Simulation summary

AlC4N2H4Br3 in C2/c | r²SCAN+rVV10 | heat of formation -0.40 eV per atom
Cd3Ti4 in I4/mmm | DFT (r2SCAN) | heat of formation -0.08 eV per atom